Calculated properties

Calculations on amorphous Si–Se (9 at.% Si and 91 at.% Se) with r2SCAN+rVV10 (remark: a learned potential made the glass) yield a constant-volume specific heat (harmonic approximation, 500 K) of 0.327 J g⁻¹ K⁻¹ and a constant-volume specific heat (harmonic approximation, 600 K) of 0.330 J g⁻¹ K⁻¹.
Calculations on amorphous Ga39In39Zn22 oxide with r2SCAN+rVV10 (remark: a learned potential made the glass) yield a constant-volume specific heat (harmonic approximation, 500 K) of 0.495 J g⁻¹ K⁻¹ and a constant-volume specific heat (harmonic approximation, 600 K) of 0.510 J g⁻¹ K⁻¹.
With r2SCAN+rVV10, we obtain for amorphous HfGeSiOx (Hf:Ge:Si = 58:30:12) (remark: a learned potential made the glass) a constant-volume specific heat (harmonic approximation, 500 K) of 0.404 J g⁻¹ K⁻¹ and a constant-volume specific heat (harmonic approximation, 600 K) of 0.421 J g⁻¹ K⁻¹.
Calculations on amorphous SiCaOx (Si:Ca = 87:13) with r2SCAN+rVV10 (remark: a learned potential made the glass) yield a constant-volume specific heat (harmonic approximation, 100 K) of 0.273 J g⁻¹ K⁻¹, a constant-volume specific heat (harmonic approximation, 150 K) of 0.422 J g⁻¹ K⁻¹, a constant-volume specific heat (harmonic approximation, 200 K) of 0.546 J g⁻¹ K⁻¹, a constant-volume specific heat (harmonic approximation, 250 K) of 0.648 J g⁻¹ K⁻¹, a constant-volume specific heat (harmonic approximation, 300 K) of 0.733 J g⁻¹ K⁻¹ and a constant-volume specific heat (harmonic approximation, 400 K) of 0.864 J g⁻¹ K⁻¹.
With r2SCAN+rVV10, we obtain for amorphous Hf62Ta38 oxide (remark: a learned potential made the glass) a constant-volume specific heat (harmonic approximation, 500 K) of 0.329 J g⁻¹ K⁻¹ and a constant-volume specific heat (harmonic approximation, 600 K) of 0.340 J g⁻¹ K⁻¹.
With r2SCAN+rVV10, we obtain for amorphous Hf0.51Si0.38Al0.11Ox (remark: a learned potential made the glass) a constant-volume specific heat (harmonic approximation, 500 K) of 0.455 J g⁻¹ K⁻¹ and a constant-volume specific heat (harmonic approximation, 600 K) of 0.477 J g⁻¹ K⁻¹.
With r2SCAN+rVV10, we obtain for amorphous Sb–Se–S (23 at.% Sb, 51 at.% Se and 26 at.% S) (remark: a learned potential made the glass) a constant-volume specific heat (harmonic approximation, 100 K) of 0.226 J g⁻¹ K⁻¹, a constant-volume specific heat (harmonic approximation, 150 K) of 0.267 J g⁻¹ K⁻¹, a constant-volume specific heat (harmonic approximation, 200 K) of 0.288 J g⁻¹ K⁻¹, a constant-volume specific heat (harmonic approximation, 250 K) of 0.300 J g⁻¹ K⁻¹, a constant-volume specific heat (harmonic approximation, 300 K) of 0.307 J g⁻¹ K⁻¹ and a constant-volume specific heat (harmonic approximation, 400 K) of 0.315 J g⁻¹ K⁻¹.
Calculations on amorphous Ti0.37Si0.33Nb0.3Ox with r2SCAN+rVV10 (remark: a learned potential made the glass) yield a constant-volume specific heat (harmonic approximation, 500 K) of 0.746 J g⁻¹ K⁻¹ and a constant-volume specific heat (harmonic approximation, 600 K) of 0.781 J g⁻¹ K⁻¹.
Calculations on amorphous Zr0.37La0.31Al0.25Si0.07Ox with r2SCAN+rVV10 (remark: a learned potential made the glass) yield a constant-volume specific heat (harmonic approximation, 500 K) of 0.531 J g⁻¹ K⁻¹ and a constant-volume specific heat (harmonic approximation, 600 K) of 0.550 J g⁻¹ K⁻¹.
Calculations on amorphous Ag–Te–Se (6 at.% Ag, 87 at.% Te and 7 at.% Se) with r2SCAN+rVV10 (remark: a learned potential made the glass) yield a constant-volume specific heat (harmonic approximation, 500 K) of 0.201 J g⁻¹ K⁻¹ and a constant-volume specific heat (harmonic approximation, 600 K) of 0.202 J g⁻¹ K⁻¹.
With r2SCAN+rVV10, we obtain for amorphous Hf0.66Nb0.34Ox (remark: a learned potential made the glass) a constant-volume specific heat (harmonic approximation, 100 K) of 0.135 J g⁻¹ K⁻¹, a constant-volume specific heat (harmonic approximation, 150 K) of 0.202 J g⁻¹ K⁻¹, a constant-volume specific heat (harmonic approximation, 200 K) of 0.254 J g⁻¹ K⁻¹, a constant-volume specific heat (harmonic approximation, 250 K) of 0.293 J g⁻¹ K⁻¹, a constant-volume specific heat (harmonic approximation, 300 K) of 0.322 J g⁻¹ K⁻¹ and a constant-volume specific heat (harmonic approximation, 400 K) of 0.360 J g⁻¹ K⁻¹.
With r2SCAN+rVV10, we obtain for amorphous BCNH (atomic ratio B:C:N:H = 46:15:10:29, ρ = 2.484 g/cm³) (remark: a learned potential made the glass; the glass is under strong stress) a constant-volume specific heat (harmonic approximation, 500 K) of 1.69 J g⁻¹ K⁻¹ and a constant-volume specific heat (harmonic approximation, 600 K) of 1.92 J g⁻¹ K⁻¹.
Calculations on amorphous Ga–Te–S (17 at.% Ga, 50 at.% Te and 33 at.% S) with r2SCAN+rVV10 (remark: a learned potential made the glass; the alloy has partly unmixed) yield a constant-volume specific heat (harmonic approximation, 100 K) of 0.197 J g⁻¹ K⁻¹, a constant-volume specific heat (harmonic approximation, 150 K) of 0.233 J g⁻¹ K⁻¹, a constant-volume specific heat (harmonic approximation, 200 K) of 0.253 J g⁻¹ K⁻¹, a constant-volume specific heat (harmonic approximation, 250 K) of 0.264 J g⁻¹ K⁻¹, a constant-volume specific heat (harmonic approximation, 300 K) of 0.271 J g⁻¹ K⁻¹ and a constant-volume specific heat (harmonic approximation, 400 K) of 0.279 J g⁻¹ K⁻¹.
With r2SCAN+rVV10, we obtain for amorphous Ge–As–Te–Se (8 at.% Ge, 28 at.% As, 40 at.% Te and 24 at.% Se) (remark: a learned potential made the glass) a constant-volume specific heat (harmonic approximation, 100 K) of 0.194 J g⁻¹ K⁻¹, a constant-volume specific heat (harmonic approximation, 150 K) of 0.223 J g⁻¹ K⁻¹, a constant-volume specific heat (harmonic approximation, 200 K) of 0.237 J g⁻¹ K⁻¹, a constant-volume specific heat (harmonic approximation, 250 K) of 0.244 J g⁻¹ K⁻¹, a constant-volume specific heat (harmonic approximation, 300 K) of 0.248 J g⁻¹ K⁻¹ and a constant-volume specific heat (harmonic approximation, 400 K) of 0.252 J g⁻¹ K⁻¹.
With DFT (r2SCAN), we obtain for amorphous Fe–Co–Zr (78 at.% Fe, 12 at.% Co and 10 at.% Zr) (remark: a learned potential made the glass; some cells are partly ordered) a constant-volume specific heat (harmonic approximation, 100 K) of 0.235 J g⁻¹ K⁻¹, a constant-volume specific heat (harmonic approximation, 150 K) of 0.314 J g⁻¹ K⁻¹, a constant-volume specific heat (harmonic approximation, 200 K) of 0.353 J g⁻¹ K⁻¹, a constant-volume specific heat (harmonic approximation, 250 K) of 0.374 J g⁻¹ K⁻¹, a constant-volume specific heat (harmonic approximation, 300 K) of 0.386 J g⁻¹ K⁻¹ and a constant-volume specific heat (harmonic approximation, 400 K) of 0.399 J g⁻¹ K⁻¹.
With DFT (r2SCAN), we obtain for amorphous Ca70Zr20Mg10 (remark: a learned potential made the glass; the alloy has partly unmixed) a constant-volume specific heat (harmonic approximation, 100 K) of 0.392 J g⁻¹ K⁻¹, a constant-volume specific heat (harmonic approximation, 150 K) of 0.451 J g⁻¹ K⁻¹, a constant-volume specific heat (harmonic approximation, 200 K) of 0.476 J g⁻¹ K⁻¹, a constant-volume specific heat (harmonic approximation, 250 K) of 0.488 J g⁻¹ K⁻¹, a constant-volume specific heat (harmonic approximation, 300 K) of 0.495 J g⁻¹ K⁻¹ and a constant-volume specific heat (harmonic approximation, 400 K) of 0.502 J g⁻¹ K⁻¹.